| crystal | space group | case | functional | net magnetic moment [μB per atom] |
|---|---|---|---|---|
| Pt15Mn4Ti | P4/mmm, no. 123 | - | DFT (r2SCAN) | 0.93 |
| gallium phosphate | P6222, no. 180 | - | DFT (r2SCAN) | 0.00 |
| Na4Ni7P6O24 | Cm, no. 8 | - | r2SCAN+U | 0.00 |
| TaS | P63/mmc | - | r2SCAN+rVV10 | 0.00 |
| PaSrRa2O6 | C2/m, no. 12 | - | DFT (r2SCAN) | 0.10 |
| Cd3Ni2Sc2 | Cmmm, no. 65 | - | DFT (r2SCAN) | 0.00 |
| Ni9Zr2Mg | P4/mmm, no. 123 | - | DFT (r2SCAN) | 0.10 |
| Sn4Bi2SiO13 | C2/c, no. 15 | - | r2SCAN+rVV10 | 0.00 |
| Al3Ir2PtCo2 | Pmm2, no. 25 | cell parameters taken from Co2PtNi2Al3 | DFT-PBEsol | 0.05 |
| Al2PtRu3Zr2Ba | P4/nmm, no. 129 | - | DFT (r2SCAN) | 0.00 |
| LaPdMnGe2 | I-4m2 | - | WC | 0.76 |
| Ag2VO8P2 | P21/c, no. 14 | - | r2SCAN+U | 0.04 |
| NpTlSbO6 | Imma, no. 74 | - | r2SCAN+U | 0.00 |
| NaAu3Ga4S8 | P1 | - | r2SCANh | 0.00 |
| AlCuTeSe | I212121, no. 24 | - | r2SCAN+rVV10 | 0.00 |
| Ni9Hf2Sc | R-3m, no. 166 | - | DFT-PBEsol | 0.00 |